DFT results

crystal  symmetry  method  permittivity at 633 nm (ε1)  permittivity at 633 nm (ε2)
ScRu2Sn intermetallic  P4/mmm  r2SCAN  9.9  14
SrMg2Ag3 intermetallic  Cmcm  r2SCAN  -16  9.2
ScNi2Sn  P63/mmc  r2SCAN  8.4  19
MgPd2In3 intermetallic  Cmcm  r2SCAN  -12  21
NaCl-type YAs  -  r2SCAN  8.4  11
La5Pt3Cu2Al15 intermetallic  I4mm  r2SCAN  -4.3  22
Nb6Rh5Ir intermetallic  Immm  r2SCAN  5.6  34
Pd2Ag2Bi intermetallic  C2/m  r2SCAN  -6.2  17
La2Ni4Al3  Cmce  r2SCAN  -0.71  22
Mn3Ru intermetallic  Cmcm  r2SCAN  4.0  24
Ba2Ir2InSn3 intermetallic  Cm  r2SCAN  -1.2  13
Y3Ga2Al7 intermetallic  Cmmm  r2SCAN  -1.1  25
Zr3Pd2Pt intermetallic  P21/m  r2SCAN  -2.3  20
Zr2TiAg intermetallic  P4/mmm  r2SCAN  -14  28
Sr2Au6Al intermetallic  Fm-3m  r2SCAN  -11  20
full-Heusler YPd2Sb  -  r2SCAN  -5.0  26